First-principles data

We ran r2SCAN meta-GGA on SnCu5Th (Pnma, #62) and found that its volume of the conventional unit cell (28 atoms) is 443.8 Å³.

When Ni3Co4Ru (C2/m, #12) is calculated with SevenNet-l3i5 (machine-learned potential), the unit cell volume (Z = 2) is 177.9 Å³.

We ran r2SCAN meta-GGA on BaSc3GeN2 (I4/mmm) and found that its conventional cell volume is 532.6 Å³ and its number of formula units Z is 4.

We ran GAM on Pt6V2B (Fm-3m, #225) and found that its unit-cell volume is 531.3 Å³ and its number of atoms in the cell is 36.